Calculated properties

Ba$_2$TiSnO$_6$ (P4/mmm) / SevenNet-l3i5 (machine-learned potential) / volume of the unit cell: 138.9 Å³ / number of atoms in the cell: 10
MgZr$_3$C (Pm$\bar{3}$m) / DFT (PBEsol) / volume of the unit cell: 94.64 Å³ / number of formula units Z: 1